- KBaSb in F-43m, temperature: 300: Boltzmann equation in r²SCAN lattice thermal conductivity (κxx + κyy + κzz)/3 at 300 K in r2SCAN 2.84 W/mK, minimum principal component of κph(300 K) from the BTE at the r²SCAN level 2.84 W/mK, r2SCAN Boltzmann-transport lattice thermal conductivity anisotropy (highest/lowest direction) at 300 K 1.00, average relative linewidth ⟨Γ/ω⟩ at 300 K from the r2SCAN phonon Boltzmann equation 1.8 %, off-diagonal fraction κOD/κL at 300 K (BTE, r2SCAN) 1 %
- Ir4ZnB3 in Amm2: PBE magnetization M 0.00 μ_B/atom
- K3Cu8Te10 in Immm: r²SCAN density 5.64 g/cm³, E_hull (compound itself excluded from the hull) -5 meV per atom, cohesion energy 3.07 eV atom⁻¹, D(EF) 0.26 per eV per atom
- CaPt2Si2 in I4/mmm: r²SCAN, for the best-conducting or the mean polarisation energy ħω_pl of the lowest plasma resonance (highest-conductivity or mean polarisation) 18.24 eV